cubic Pt-Fe-Ni compound PtFeNi$_{6}$ in Fm$\bar{3}$m, no. 225 was studied in PET-OMat-S (machine-learned potential), where its cell volume V (Z = 4) equals 371.7 Å³.